Within linear response in r2SCAN, TiVTc2 in Fm-3m (spin-orbit: if heavy) is found to have an electron-phonon coupling λ of 0.40.
Within DFT (r2SCAN), Zr2PdSi2 in C2/m is found to have a shear modulus of 87.5 GPa, a Young's modulus of 222 GPa, a Poisson ratio of 0.27, a density of 6.71 g/cm³, a hydrostatic bulk modulus of 161 GPa and a universal anisotropy index of 0.39.
Ag at an interstitial site in amorphous Si33.33O66.67 (mean value for the sites sampled) was studied in DFT (r2SCAN) (remark: the same calculation in HSE06 failed its lab check; a learned potential made the glass), where its transition level above valence band (+1/0) equals 4.07 eV and its transition level above valence band (0/-1) equals 5.32 eV.
Fe2NiRh in Pmmm was studied in r2SCAN + spin-orbit coupling, where its orbital moments (spins along a, Ni) equals 0.042 μB.